DFT results

crystal & space group & case & theory & remark & result & experimental value \\
\hline
ordered GeSe0.25S0.75 & P-1 & sulfur on the germanium site, crystallographic site 2i, (x, y, z) = (0.24, 0.86, 0.37) & r2SCAN+rVV10 with HSE06 band edges & - & E(0/2−) - E_VBM 0.64 eV; E_CBM - E(0/2−) 0.99 eV & - \\
Zn2GaPN4 & I-4 & Eu on Zn's site, site 2c at 0 0.5 0.25 & DFT-HSE06 & - & E(+/0) - E_VBM 1.96 eV; E_CBM - E(+/0) 1.93 eV & - \\
CuInGeSe4 & I-4 & copper on the indium site & r2SCAN+rVV10 with HSE06 band edges & further charges may be stable & E(−/2−) - E_VBM 1.13 eV; E_CBM - E(−/2−) 0.61 eV & - \\
ordered Hf0.75Zr0.25O2 & P1 & hydrogen interstitial & DFT-HSE06 & - & E(+/−) - E_VBM 3.97 eV; E_CBM - E(+/−) 1.81 eV & - \\
CaCdSn2Se4 & P2/m & selenium monovacancy, Wyckoff position 2m (0.26, 0, 0.76) & DFT-HSE06 & - & E(2+/+) - E_VBM 0.27 eV; E_CBM - E(2+/+) 0.00 eV; E(+/0) - E_VBM 0.27 eV; E_CBM - E(+/0) 0.00 eV & - \\
dolomite-type MgSn(BO3)2 & - & oxygen-site nitrogen & DD-RSH-CAM & further charges may be stable & E(3+/2+) - E_VBM 1.56 eV; E_CBM - E(3+/2+) 6.30 eV; E(2+/+) - E_VBM 2.49 eV; E_CBM - E(2+/+) 5.36 eV; E(+/0) - E_VBM 2.90 eV; E_CBM - E(+/0) 4.95 eV & - \\
ordered ZnTe0.25Se0.75 & P-43m & selenium-site fluorine & r2SCAN+rVV10 with HSE06 band edges & - & E(+/−) - E_VBM 1.46 eV; E_CBM - E(+/−) 0.67 eV & - \\
CdZn4Se5 & R3m & Li on Zn's site, site 3a at 0 0 0.4 & DFT-HSE06 & - & E(0/−) - E_VBM 0.12 eV; E_CBM - E(0/−) 1.79 eV & - \\
Y3Au3Sb4 & I-43d & antimony-site tellurium & DFT-HSE06 & further charges may be stable & E(+/0) - E_VBM 0.97 eV; E_CBM - E(+/0) 0.00 eV & - \\
Cu2HgSiTe2Se2 & C2 & tellurium-site nitrogen & DD-RSH-CAM & - & E(0/−) - E_VBM 0.02 eV; E_CBM - E(0/−) 1.07 eV & - \\
Cs2UO2(P2O7) & Pmmn & interstitial H & DD-RSH-CAM & - & E(+/0) - E_VBM 4.44 eV; E_CBM - E(+/0) 3.29 eV; E(0/−) - E_VBM 7.71 eV; E_CBM - E(0/−) 0.03 eV & - \\
aluminum nitride (AlN) & P4_2/mnm & aluminum-site magnesium & DD-RSH-CAM & further charges may be stable & E(0/−) - E_VBM 1.45 eV; E_CBM - E(0/−) 4.68 eV & AlN (wurtzite, P63mc): defect level above the valence band 0.51 eV (for Mg, acceptor) \\
wurtzite InP & P63mc & interstitial P & DFT-HSE06 & further charges may be stable & E(3+/+) - E_VBM 0.08 eV; E_CBM - E(3+/+) 1.40 eV; E(+/0) - E_VBM 0.77 eV; E_CBM - E(+/0) 0.70 eV; E(0/−) - E_VBM 1.28 eV; E_CBM - E(0/−) 0.20 eV & - \\
α-neodymium metaborate & - & boron-site beryllium, site multiplicity 4, Wyckoff letter e, coordinates 0 0.78 0.25 & r2SCAN with HSE06 band edges & further charges may be stable; 4f levels left out & E(0/−) - E_VBM 1.33 eV; E_CBM - E(0/−) 6.05 eV & - \\
InGaZnO4 & P2/m & Zn on Ga's site next to a vacancy of O, an ordered alloy & DFT-HSE06 & - & E(+/−) - E_VBM 2.93 eV; E_CBM - E(+/−) 0.05 eV & - \\
SrCa3O4 & Pm-3m & O vacancy, site 3d at 0.5 0 0 & DFT-HSE06 & further charges may be stable & E(2+/+) - E_VBM 2.13 eV; E_CBM - E(2+/+) 2.89 eV; E(+/0) - E_VBM 3.78 eV; E_CBM - E(+/0) 1.25 eV & - \\
Sr2P6O17 & P2_1 & strontium-site yttrium, Wyckoff position 2a (0.19, 0, 0.38) & r2SCAN with HSE06 band edges & - & E(+/−) - E_VBM 4.92 eV; E_CBM - E(+/−) 2.57 eV & - \\
CdGaON & Pca2_1 & nitrogen monovacancy & DFT-HSE06 & - & E(3+/+) - E_VBM 0.71 eV; E_CBM - E(3+/+) 0.94 eV & - \\
Ba(OH)Br & Pnma & H vacancy & DD-RSH-CAM & - & E(+/0) - E_VBM 1.56 eV; E_CBM - E(+/0) 5.98 eV; E(0/−) - E_VBM 3.98 eV; E_CBM - E(0/−) 3.56 eV & - \\
pyrochlore lanthanum hafnate & Fd-3m & lanthanum monovacancy & r2SCAN with HSE06 band edges & - & E(3+/2+) - E_VBM 0.43 eV; E_CBM - E(3+/2+) 5.55 eV; E(2+/0) - E_VBM 0.80 eV; E_CBM - E(2+/0) 5.19 eV; E(2−/3−) - E_VBM 1.11 eV; E_CBM - E(2−/3−) 4.87 eV & - \\
Rb2BaCr2O8 & R-3m & oxygen monovacancy & DFT-HSE06 & further charges may be stable & E(2+/+) - E_VBM 2.78 eV; E_CBM - E(2+/+) 1.69 eV; E(+/0) - E_VBM 3.26 eV; E_CBM - E(+/0) 1.20 eV & - \\
triclinic magnesium pyroborate & - & oxygen-site fluorine, crystallographic site 2i, (x, y, z) = (0.27, 0.72, 0.51) & DFT-HSE06 & - & E(+/−) - E_VBM 4.85 eV; E_CBM - E(+/−) 2.32 eV & - \\
chalcopyrite CuBSe2 & - & selenium monovacancy & r2SCAN with HSE06 band edges & further charges may be stable & E(2+/0) - E_VBM 0.03 eV; E_CBM - E(2+/0) 2.36 eV; E(0/−) - E_VBM 1.05 eV; E_CBM - E(0/−) 1.34 eV & - \\
lithium hexafluorohafnate (Li2HfF6) & P-31m & hafnium interstitial & DFT-HSE06 & - & E(2+/+) - E_VBM 7.53 eV; E_CBM - E(2+/+) 2.37 eV & - \\